Within r2SCAN with HSE06 band edges, the Va_Bi defect in monoclinic BiIr2Ti2As (space group Pm, No. 6) (1a (0.49, 0, 0.01), allowed μi giving the lowest defect ΔHf) is found to have an energy of formation for net charge -3 with the electron chemical potential at the VBM of 6.12 eV.
The S_F defect in tetragonal ZnBa2F6 (space group I4/mmm, No. 139) (4c site (0, 0.5, 0), most favorable growth conditions for this defect) was studied in r2SCAN with HSE06 band edges (remark: further charges may be stable), where its energy of formation for net charge 0 with the electron chemical potential at the VBM equals 2.62 eV and its energy of formation for net charge -1 with the electron chemical potential at the VBM equals 5.18 eV.
Within r2SCAN with HSE06 band edges, interstitial H in Li3NbO4 (space group P2/c) (in the growth that favours it most) (remark: further charges may be stable) is found to have an energy of formation for net charge +1 with the electron chemical potential at the VBM of -2.19 eV, an energy of formation for net charge 0 with the electron chemical potential at the VBM of 2.45 eV and an energy of formation for net charge -1 with the electron chemical potential at the VBM of 6.99 eV.
The Pm_Cu defect in tetragonal CuBaSF (space group P4/nmm, No. 129) (under the most favorable growth conditions for the defect) was studied in r2SCAN with HSE06 band edges (remark: further charges may be stable), where its energy of formation for net charge -4 with the electron chemical potential at the VBM equals 16.38 eV.
The Sr_i defect in orthorhombic WSr3N4 (space group Pmn2_1, No. 31) (under the most favorable growth conditions for the defect) was studied in r2SCAN with HSE06 band edges (remark: further charges may be stable), where its energy of formation for net charge +2 with the electron chemical potential at the VBM equals -1.48 eV, its energy of formation for net charge +1 with the electron chemical potential at the VBM equals 0.90 eV and its energy of formation for net charge 0 with the electron chemical potential at the VBM equals 3.26 eV.
Within r2SCAN+rVV10 with HSE06 band edges, the Va_Mg defect in cubic ordered Mg0.25Cd0.75Te (space group P-43m, No. 215) (under the most favorable growth conditions for the defect) (remark: further charges may be stable) is found to have an energy of formation for net charge +4 with the electron chemical potential at the VBM of 2.22 eV, an energy of formation for net charge +3 with the electron chemical potential at the VBM of 1.68 eV, an energy of formation for net charge +2 with the electron chemical potential at the VBM of 1.59 eV, an energy of formation for net charge 0 with the electron chemical potential at the VBM of 2.13 eV, an energy of formation for net charge -1 with the electron chemical potential at the VBM of 2.37 eV and an energy of formation for net charge -2 with the electron chemical potential at the VBM of 3.25 eV.
Within r2SCAN with HSE06 band edges, the Va_Cu defect in monoclinic CdCu2SiTeSe3 (space group Cm, No. 8) (under the most favorable growth conditions for the defect) is found to have an energy of formation for net charge 0 with the electron chemical potential at the VBM of 0.74 eV and an energy of formation for net charge -1 with the electron chemical potential at the VBM of 0.80 eV.
Within r2SCAN with HSE06 band edges, Sc on Al's site in ScAlCO (space group P63mc) (in the growth that favours it most) is found to have an energy of formation for net charge 0 with the electron chemical potential at the VBM of 1.08 eV.